Simulation summary

At the r2SCAN level, HfMoGa6 (P4/mmm, tetragonal) shows a number of electrons in occupied 5d states per Hf atom of 3.5, a Hf 5d-band center vs. EF (occupied states) of -2.79 eV, a number of electrons in occupied 4d states per Mo atom of 5.5, a Mo 4d-band center vs. EF (occupied states) of -2.64 eV, a number of electrons in occupied 4s states per Ga atom of 1.0 and a Ga 4s-band center vs. EF (occupied states) of -7.06 eV.

At the r2SCAN level, tricopper silicide (Pmmn, orthorhombic) shows an average Bader volume per Cu atom of 11.1 Å³ and an average Bader volume per Si atom of 13.3 Å³.